In3AlPAs3 (Pmm2), at 2 GPa by DFT-HSE06 → longest distance from P to its first shell of neighbours 2.548 Å, change in volume -2.837 %